* rutile GeO2, substitutional arsenic on the germanium site paired with a germanium vacancy: PBE0 (remark: As_Ge–v_Ge can rearrange into a lower defect) E(3−/2−) - E_VBM 2.16 eV
* C4H7InO5 (#63): r2SCAN+rVV10 ρ 2.40 g/cc
* intermetallic CaAlLaAg (#99): DFT (PBEsol) lowest optical phonon frequency at Γ (imaginary shown as negative) 81.58 cm^-1
* 2H-S2Sn: r2SCAN+rVV10 shear modulus G 23 GPa, tensile modulus 56 GPa
* LaP (100) [Fm-3m] with a BaZrO3 (100) [Pm-3m] overlayer, coincidence cell 2: r2SCAN+rVV10 separation work 0.882 J/m², shortest film–substrate distance 2.46 angstrom, interface dipole -0.594 eV
* Y2Co2Zn3 (C2/m): r2SCAN meta-GGA shear modulus G 39.7 GPa, tensile modulus 104 GPa, Poisson's ratio 0.31, ρ 6.68 g/cc, inverse volume compressibility 88.7 GPa, A_U 0.49
* intermetallic V2W5, film, in (001) orientation,, around 14 Å thick, {310} surface in the parent cubic setting: DFT (PBEsol) D(E) averaged from about 0.2 eV below to about 0.2 eV above E_F 0.662 states/eV per atom
* WMn3B4 (tungsten manganese boride) (#6): r2SCAN meta-GGA (remark: metallic, and in good metals electrons carry most of the heat) Pugh ratio (K/G) 1.36, longitudinal sound velocity 7.50 km s⁻¹, v_t 4.57 km s⁻¹, Debye-averaged speed of sound 5.05 km s⁻¹, Debye temperature θ_D 722 K, minimum lattice contribution to the thermal conductivity 2.1 W/m·K
* La2Ni4InSb3 (P-4m2): r2SCAN meta-GGA reflectivity for light of wavelength 450 nm 39 %, reflectivity for light of wavelength 550 nm 45 %, reflectivity for light of wavelength 633 nm 47 %, reflectivity for light of wavelength 650 nm 47 %
* zinc-blende GaAs (F-43m), C on As's site next to S on As's site: r2SCAN meta-GGA E(d = 5.67 Å) − E(nearest pair) for q = 0 (lowest found) 0.07 eV
* NH4La(C2O4)(SO4)·H2O (#14): HSE06 hybrid DFT theoretical lowest direct bandgap 5.24 eV, theoretical band gap with SOC 5.24 eV
* Ra2AgScO4 (radium silver scandium oxide) (#123): r2SCAN shifted to the HSE06 gap refractive index at 589 nm (E ⊥ c) 2.14, real part of the refractive index for E ∥ c at 589 nm 2.25
* ClFeLiO4Se (#11): r2SCAN+U magnetization M 0.00 μ_B/atom
* La2Pt8As (lanthanum platinum arsenide) (#38): r2SCAN meta-GGA imaginary dielectric function ε_2 (interband only) at 3 eV 14, imaginary dielectric function ε_2 (interband only) at 5 eV 7.4
* Rb2SrPuO6 (rubidium strontium plutonium oxide) (#225): r2SCAN meta-GGA E_f -2.32 eV/atom
* BaMg2N2 (barium magnesium nitride) (#139): r2SCAN meta-GGA E_f -0.77 eV/atom
* C11H14N2O4 (#4): r2SCAN+rVV10 E_f -0.33 eV/atom
* RhTiS3 (rhodium titanium sulfide) (#148): r2SCAN+rVV10 largest atom-resolved magnetic moment 0.60 μ_B, J_s 0.00 T, absolute spin polarisation at the Fermi level 0.00 %, energy of the lowest non-ferromagnetic order relative to the ferromagnetic state -13 meV per magnetic atom
* intermetallic OsGa (#221): r2SCAN meta-GGA atomic volume 13.7 A^3/atom
* intermetallic Mn3Pd4Ag (#47): r2SCAN meta-GGA Mn 3d orbital occupancy per atom 5.4, band center ε_3d − E_F of occupied Mn states -3.30 eV, Pd 4d orbital occupancy per atom 9.4, band center ε_4d − E_F of occupied Pd states -2.94 eV, Ag 4d orbital occupancy per atom 9.8, band center ε_4d − E_F of occupied Ag states -4.73 eV
* Al2As2Cs2O9 (#2), n-type conduction: HSE06 + SOC S (900 K, doping 1e+18 cm⁻³) -539 μV/K, S (900 K, doping 1e+19 cm⁻³) -342 μV/K, S (900 K, doping 1e+20 cm⁻³) -159 μV/K
* SrV4O8 (strontium vanadium oxide) (#12): r2SCAN+U theoretical lowest direct bandgap 0.57 eV
* Ru4Al3P (ruthenium aluminum phosphide) (#47): r2SCAN meta-GGA imaginary dielectric function ε_2 (interband only) at 3 eV 17, imaginary dielectric function ε_2 (interband only) at 5 eV 7.4
* Cs2RbZrCl6 (cesium rubidium zirconium chloride) (#166): r2SCAN+rVV10 E_f -2.25 eV/atom